First-principles data

Calculations on LiTl3Mn2Br9 (space group P-3m1) with r2SCAN+U+rVV10 yield an energy above hull of 62 meV/atom, a states at Fermi level of 0.12 per eV per atom, an unenhanced Sommerfeld coefficient of 4.2 mJ/(mol K²), a density of 5.69 g/cm³ and a formation energy with spin-orbit coupling of -1.044 eV/atom.